Computed values

At the HSE06 level, Cs3 K1 N8 V4 in P-4m2, no. 115 shows a conventional cell volume of 280.9 Å³ and a number of formula units Z of 1.
According to r2SCAN, Co3 Ni1 Ti6 in P21/m, no. 11 has a conventional cell volume (20 atoms) of 283.0 Å³.
At the HISS level, Al4 Ba1 O7 in P63/m, no. 176 shows a conventional cell volume (Z = 2) of 273.8 Å³.
At the rVV10 level, Se2 Te2 Ti1 Zr1 in C2/m, no. 12 shows a conventional cell volume of 326.2 Å³, a number of formula units Z of 2 and a volume per atom of 27.18 Å³.
At the vdW-DF2 level, La2CdO2 in Fmmm shows a conventional cell volume (20 atoms) of 493.0 Å³.
At the PBE+D3(BJ) level, TaS2 in R-3m shows a conventional cell volume (hexagonal axes, 9 atoms) of 171.2 Å³.
At the r2SCAN level, O1 Sc5 in C2/c, no. 15 shows a conventional cell volume (Z = 4) of 489.1 Å³.
At the PBEsol level, Ag1 F6 Rb2 Ru1 in Fm-3m, no. 225 shows a conventional cell volume of 656.5 Å³ and a number of formula units Z of 4.
At the r2SCAN level, B1 Hf3 Ni2 Rh3 in P-62m, no. 189 shows a conventional cell volume (Z = 1) of 127.1 Å³ and a volume per atom of 14.12 Å³.
At the r2SCAN level, Au1 Pd4 Ti1 in Cmme, no. 67 shows a conventional cell volume (Z = 4) of 366.7 Å³.
According to PBEsol, umangite (Cu3Se2) has a conventional cell volume of 167.8 Å³ and a number of formula units Z of 2.
At the PBEsol level, Pd1 Te1 Zr1 in P4/nmm, no. 129 shows a conventional cell volume of 124.4 Å³ and a number of atoms in the cell of 6.
At the r²SCAN+rVV10 level, Ca3 Ga2 O6 in I4/mmm, no. 139 shows a conventional cell volume (22 atoms) of 266.4 Å³.
According to r2SCAN, B1 In2 N4 Sc1 in C2/m, no. 12 has a conventional cell volume of 176.2 Å³ and a number of atoms in the cell of 16.
At the PBEsol level, Co1 Si1 W1 in Pnma, no. 62 shows a conventional cell volume of 148.1 Å³ and a number of formula units Z of 4.
At the r2SCAN level, Al1 Sn1 Y2 in Amm2, no. 38 shows a conventional cell volume of 211.0 Å³, a number of atoms in the cell of 8 and a volume per atom of 26.38 Å³.
At the r2SCAN level, C3 In1 Lu1 N6 in R3, no. 146 shows a conventional cell volume (hexagonal axes, 33 atoms) of 482.0 Å³.
According to PBE, Bi2AlFeO6 in Amm2 has a conventional cell volume of 289.4 Å³ and a number of formula units Z of 2.
According to MACE-MPA-0 (machine-learned potential), Ge1 Hf1 O8 Si2 in P3m1, no. 156 has a conventional cell volume of 254.7 Å³, a number of formula units Z of 1 and a volume per atom of 21.23 Å³.
According to r²SCAN+SOC, Hg4 S3 Se1 in I4/mmm, no. 139 has a conventional cell volume of 344.2 Å³ and a number of formula units Z of 2.
At the r2SCAN level, Ga2 Pd1 Sc3 in P4/mmm, no. 123 shows a conventional cell volume of 110.5 Å³ and a number of atoms in the cell of 6.
At the r2SCAN level, Ca12 Mg1 Sr3 in P4/mmm, no. 123 shows a conventional cell volume (16 atoms) of 702.1 Å³ and a volume per atom of 43.88 Å³.
According to LDA, Ge1 Pd6 Si2 in P-62m, no. 189 has a conventional cell volume (Z = 1) of 125.1 Å³.
At the r2SCAN level, α-molybdenum trioxide in Pnma, no. 62 shows a conventional cell volume (Z = 4) of 205.5 Å³.
At the MACE-MPA-0 (machine-learned potential) level, Al5N2P2As in I-4m2 (remark: doubtful: it relaxed to a cell whose proportions differ from the given one's by over 8%) shows a conventional cell volume (20 atoms) of 324.2 Å³.
According to r²SCAN+D3(BJ)-ATM, Nb1 S2 Se2 W1 in P-3m1, no. 164 has a conventional cell volume of 241.9 Å³ and a number of formula units Z of 2.
At the LAK level, Rb2In2As2O in C2/m shows a conventional cell volume (Z = 2) of 400.6 Å³.
At the HSE06 level, chalcopyrite ZnGeP2 in I-42d shows a conventional cell volume of 321.8 Å³, a number of formula units Z of 4 and a volume per atom of 20.11 Å³.
At the SOGGA11 level, Ru4 Ta1 in I4/m, no. 87 shows a conventional cell volume (Z = 2) of 146.0 Å³.
At the r²SCAN+rVV10 level, Eu2Zn2P3 in C2/m shows a conventional cell volume of 570.9 Å³, a number of formula units Z of 4 and a volume per atom of 20.39 Å³.
At the PET-OMat-S (machine-learned potential) level, Au1 Rb1 Se3 U1 in Cmcm, no. 63 shows a conventional cell volume of 710.1 Å³ and a number of atoms in the cell of 24.
According to PBEsol, Hf4Ir3RhAs4 in P-43m has a conventional cell volume (12 atoms) of 221.6 Å³.